MAX-phase Ta2GaC; PBEsol + SOC; root-mean-square Fermi velocity 0.54 ×10⁶ m/s; logarithmic average phonon frequency ω_log 19 meV; α²F(ω)/ω-weighted RMS phonon energy 34 meV; product λ⟨ω²⟩ of electron-phonon coupling strength and mean-square phonon energy 470 meV²; phonon energy at which the cumulative electron-phonon coupling λ(ω) reaches half its total 18 meV; highest phonon energy ħω_max 85 meV